| Compound | Symmetry | System | Method | Remark | Result |
|---|---|---|---|---|---|
| Rb$_3$BiSe$_3$ | P2$_1$3, No. 198 | - | r²SCAN+rVV10 | - | band center ε_4p − E$_{VBM}$ of occupied Se states -0.83 eV |
| a-N-Si (42.9 at.% Si, balance N) | - | Zn$_{i}$, arithmetic mean over sites | DFT (r2SCAN) | the same calculation in HSE06 failed its lab check in oxides; a learned potential made the glass | (2+/+) level relative to the valence band maximum 1.46 eV; (+/0) level relative to the valence band maximum 1.49 eV; (2+/0) level relative to the valence band maximum 1.48 eV |
| NbNiTeSe | Pmna, No. 53 | - | r²SCAN+rVV10 | - | number of 5p electrons per tellurium atom in filled states 4.1; occupied Te 5p band centre relative to E$_F$ -3.74 eV; number of 4p electrons per selenium atom in filled states 4.5; occupied Se 4p band centre relative to E$_F$ -3.74 eV |
| YAl$_x$Sc$_{1-x}$O$_3$ (x = 0.5)/K$_x$Na$_{1-x}$TaO$_3$ (x = 0.5) interface grown on SrTiO$_3$(001) | - | - | a dielectric-dependent hybrid with spin–orbit coupling | this method failed a lab check: barrier for electrons | conduction band lineup (K$_{0.5}$Na$_{0.5}$TaO$_3$ measured from YAl$_{0.5}$Sc$_{0.5}$O$_3$) -2.832 eV |
| Ni16TiSi15O48 | P1 | - | r²SCAN+U | - | modulus of elasticity in shear 58 GPa; elastic modulus 150 GPa |
| SrLaSbTe | R3m | O on Sb's site | r²SCAN+rVV10 with HSE06 band edges | - | (+/0) level relative to the valence band maximum 0.90 eV; (+/0) level's depth below the conduction band minimum 0.01 eV |
| Rb$_2$Cu$_3$ZnF$_{12}$ | R$\bar{3}$m, No. 166 | - | DFT (r2SCAN) | - | V/N 14 Å^3/atom |
| Mg$_3$Nb$_2$O$_8$ | C2/m, No. 12 | - | hybrid DFT (HSE06) | - | optical dielectric constant 3.36; refractive index 1.83; linear birefringence 0.043; normal-incidence reflectance below the band gap 0.086; α$_{el}$ 16.1 Å³ per formula unit |
| MAX-phase Zr$_2$InN (10$\bar{1}$1) surface | - | outermost layer N, subsurface In | DFT (r2SCAN) | - | work function φ 4.0 eV |
| AuGaO$_2$ | P6$_3$/mmc, No. 194 | T/K = 300 | DFT (r2SCAN) | - | phonon thermal conductivity 25 W/mK; κ$_{lat}$ without phonon-isotope scattering 25 W/mK; lattice thermal conductivity κ$_L$ for 100 nm grains 13 W/mK; thermal diffusivity of the lattice 9.0 mm²/s; constant-volume volumetric heat capacity ρc_v 2.74 MJ/(m³ K); heat-capacity-weighted relative anharmonic linewidth (% of phonon frequency) 1.4 |
| V$_4$O$_3$F$_9$ | C2, No. 5 | - | r²SCAN+U | - | net magnetic moment μ 0.0 μ_B/atom |
| KAmW$_2$O$_8$ | C2/m, No. 12 | - | DFT (r2SCAN) | - | potassium electric field gradient (V$_{zz}$) -1.64 ×10²¹ V/m²; EFG asymmetry parameter η at the K site 0.92; magnitude of e²qQ/h at the K site 2.39 MHz; maximum potassium nuclear quadrupole resonance (NQR) frequency 1.35 MHz |
| La2Pd2GeAs | P-6m2 | - | hybrid DFT (HSE06) | - | V/N 23 Å^3/atom |
| BaSb2Xe5F22 | Fmmm | - | DFT (r2SCAN) | - | frequency of the most intense Raman mode 57 1/cm; area percentage of the strongest Raman peak 15; Raman efficiency (strongest line) 81 ×10⁻⁹ per cm per sr; Raman scattering efficiency dS/dΩ summed over all modes 530 ×10⁻⁹ per cm per sr; mean ε$_∞$ 2.25 |
| Li$_4$GeRuO$_6$ | C2, No. 5 | - | DFT (r2SCAN) | - | E$_{VBM}$ − E$_{VBM}$(opposite spin) 0.67 eV; opposite-spin conduction band edge above the CBM 2.32 eV |
| ordered GaMo$_{0.5}$W$_{0.5}$O$_4$F | P$\bar{4}$m2, No. 115 | - | DFT-PBEsol | - | wavenumber of the lowest-lying optical phonon at the Brillouin zone centre (negative if imaginary) -68.09 1/cm |
| Ti$_4$TaAl$_5$ | P4/mmm, No. 123 | - | DFT (r2SCAN) | - | abs. cross section per particle volume (small sphere in water, 400–700 nm) 16 μm²/μm³; abs. cross section per particle volume (small sphere in water, 700–1350 nm) 6.4 μm²/μm³ |
| Ta5NbSn2 | P-4m2 | - | DFT (r2SCAN) | - | Bader partial charge averaged over Ta sites 0.28 e; Bader partial charge averaged over Nb sites 0.40 e; Bader partial charge averaged over Sn sites -0.90 e |
| ZnNbF$_6$ | P312, No. 149 | neutral F$_{i}$, vs. pure elements, 24 atoms/cell | DFT-PBEsol | - | formation energy -3.5 eV |
| TbMn$_2$ | Cmcm, No. 63 | - | DFT (r2SCAN) | - | bulk elastic modulus 54 GPa |
| Co$_2$Ga$_3$ | P$\bar{3}$m1, No. 164 | - | DFT (r2SCAN) | - | imaginary dielectric function ε$_2$ (interband only) at 3 eV 11; imaginary dielectric function ε$_2$ (interband only) at 5 eV 15 |
| Au$_4$In$_7$Pd | P$\bar{4}$3m, No. 215 | - | hybrid DFT (HSE06) | - | heat of formation -0.2 eV per atom |
| Ba$_2$SrB$_{18}$ | P4/mmm, No. 123 | - | DFT (r2SCAN) | - | barium electric field gradient (V$_{zz}$) -0.06 ×10²¹ V/m²; EFG asymmetry parameter η at the Ba site 0.00; magnitude of e²qQ/h at the Ba site 0.366 MHz; maximum barium nuclear quadrupole resonance (NQR) frequency 0.183 MHz; strontium electric field gradient (V$_{zz}$) -0.04 ×10²¹ V/m²; EFG asymmetry parameter η at the Sr site 0.00 |
| rock-salt YTe | Fm-3m | start: PBEsol | G0W0@PBEsol | - | G0W0/PBEsol hot-electron lifetime at 2 eV 2.8 fs; electron IMFP at 2 eV from PBEsol-based G0W0 1.3 nm; electron IMFP at 5 eV from PBEsol-based G0W0 0.7 nm |
| Cs$_3$CdBr$_5$ | I4/mcm, No. 140 | n-type carriers | r²SCAN with spin–orbit coupling | - | thermopower at 300 K for a doping level of 1e+18 cm⁻³ -405 μV/K; thermopower at 300 K for a doping level of 1e+19 cm⁻³ -214 μV/K; thermopower at 300 K for a doping level of 1e+20 cm⁻³ -70 μV/K |
| B$_4$O$_5$F$_2$ | C2/m, No. 12 | - | r²SCAN+rVV10 | - | energy above the convex hull 74 meV atom⁻¹; cohesive energy per atom 6.37 eV per atom; density ρ 2.20 g/cm³ |
| Ba6Au5Bi | Immm | - | DFT (r2SCAN) | - | average volume of barium atoms by Bader partitioning 28.0 Å³; average volume of gold atoms by Bader partitioning 37.3 Å³; average volume of bismuth atoms by Bader partitioning 45.3 Å³ |
| celestine (SrSO$_4$) | Pnma, No. 62 | O$_{i}$ | r²SCAN with HSE06 band edges | - | (2+/+) level relative to the valence band maximum 0.58 eV; (2+/+) level's depth below the conduction band minimum 7.51 eV; (+/0) level relative to the valence band maximum 1.47 eV; (+/0) level's depth below the conduction band minimum 6.62 eV; (0/2-) level relative to the valence band maximum 3.61 eV; (0/2-) level's depth below the conduction band minimum 4.49 eV |
| Al2Se2S | Imm2 | at 600 K | r²SCAN+rVV10 | - | median v$_g$ (heat carriers, lowest-κ direction) 1.7 km s⁻¹; median relaxation time of heat-carrying phonons along the lowest-κ direction 14 ps |
| NaCeS$_2$ | R$\bar{3}$m, No. 166 | using the NaCeSe$_2$ cell parameters | DFT (LDA) | without LO-TO splitting | highest-frequency Γ mode without LO–TO splitting 227 1/cm |
| AgCoCu$_2$Al$_6$ | P3m1, No. 156 | - | PET-OMat-S (machine-learned potential) | - | G$_{VRH}$ 58.07 GPa; Young's modulus E in the Hill approximation 147.3 GPa; C$_{11}$ 181.9 GPa; C$_{12}$ 78.45 GPa; C$_{13}$ 53.81 GPa; C$_{33}$ 219.4 GPa |
| ScWB$_4$ | P6/mmm, No. 191 | - | DFT (r2SCAN) | - | Re ε$_r$ at 633 nm wavelength -1.3; absorptive part ε$_2$ of the complex permittivity for 633 nm light 21 |